First-principles data

In2GeS (I-42d, No. 122), neutral missing S atom, at the S-rich extreme by r²SCAN+rVV10 → E_form 2.9 eV
ZnO (P3m1, No. 156), neutral O self-interstitial, 30-atom supercell, O-rich conditions by HSE06 (remark: doubtful: it includes the strain energy of another functional's geometry) → E_form 2.1 eV
PdPtF5 (C2/c, No. 15), neutral Cu interstitial, 28-atom simulation cell, with respect to the elemental phases by PET-OMat-S (machine-learned potential) → E_form -0.1 eV
Ta3Nb2CN4 (P3m1), neutral N vacancy (site 4 of 4), 40-atom cell, from the pure elements by rSCAN (remark: doubtful: it includes the strain energy of another functional's geometry) → E_form 4.3 eV
ZnAuSrSi2 (I-4m2, No. 119), neutral missing Au atom, 25-atom simulation cell, with respect to the elemental phases by PBEsol → E_form 1.7 eV
MgHf3Pd4 (P4/mmm), neutral Hf vacancy (site 3 of 3), 32-atom cell, from the pure elements by PET-OMat-S (machine-learned potential) → E_form 1.3 eV
La4Ca2As3N2 (I4/mmm, No. 139), neutral La antisite on the Ca site, 33-atom simulation cell, with respect to the elemental phases by r2SCAN → E_form -0.4 eV
MoSi3C4 (P1, No. 1), neutral missing C atom (site 2 of 4), 32-atom simulation cell, with respect to the elemental phases by AM05 (remark: doubtful: it includes the strain energy of another functional's geometry) → E_form 1.3 eV